Calculations on KLi$_2$P (space group Pmmn) (temperature: 300) with PBEsol yield a largest principal value of the PBEsol BTE lattice thermal conductivity tensor at 300 K of 4.21 W m⁻¹ K⁻¹, an average κ$_L$ at 300 K without isotope scattering (PBEsol, phonon BTE) of 2.77 W m⁻¹ K⁻¹, a relative contribution of four-phonon processes to the scattering of heat-carrying modes at 300 K, from the Boltzmann transport equation with the PBEsol functional of 12.0 %, a MFP above which phonons contribute half of κ$_L$ at 300 K from the Boltzmann transport equation with PBEsol of 8.1 nm, an a-axis lattice thermal conductivity at 300 K (BTE, PBEsol) of 4.21 W m⁻¹ K⁻¹ and a lattice thermal conductivity along the b axis at 300 K from the Boltzmann transport equation with PBEsol of 2.42 W m⁻¹ K⁻¹.